{"formula": "strontium platinum titanium oxide (Sr2PtTiO6)", "sg": "I4/m", "xc": "HSE06", "high-frequency relative permittivity": 5.63, "refractive index n": 2.37, "birefringence": 0.001, "reflectivity below the band gap": 0.166, "α_el [Å³ per formula unit]": 17.5}
{"formula": "intermetallic V12FeGa3", "sg": "Pmmm", "xc": "r²SCAN+SOC", "spin magnetization [T]": 0.11}
{"formula": "Cu2AlBSe4", "sg": "I-4", "case": "aluminum vacancy, in the growth that favours it most", "xc": "r²SCAN with HSE06 band edges", "remark": "further charges may be stable", "formation energy (charge -3, Fermi level at VBM) [eV]": 4.28}
{"formula": "intermetallic SrZnSn", "sg": "P6_3/mmc", "xc": "PBEsol+SOC", "intrinsic resistivity at 300 K [micro-ohm cm]": 73}
{"formula": "intermetallic Mn2CoPd9", "sg": "P4/mmm", "xc": "r²SCAN", "d ln μ/d ln V of the magnetic moment μ": 0.11, "bulk modulus of elasticity [GPa]": 167}
{"formula": "C4H6Cl2N2OV", "sg": "P-1", "xc": "HSE06", "computed lowest direct bandgap [eV]": 4.12}
{"formula": "BaZn3As3", "sg": "Pm-3n", "xc": "r²SCAN", "computed energy gap [eV]": 0.0}
{"formula": "K2Cm2Ti3O10", "sg": "I4/mmm", "xc": "r²SCAN", "potassium electric field gradient (V_zz) [×10²¹ V/m²]": 1.38, "η_Q(K)": 0.00, "unsigned quadrupole coupling constant (QCC) of K [MHz]": 2.01, "highest K NQR frequency [MHz]": 1.00}